Calculated properties

## Al2Ga3InN6 (space group P-4m2)
PET-OMat-S (machine-learned potential) results
cell volume V: 144.2 Å³
number of formula units Z: 1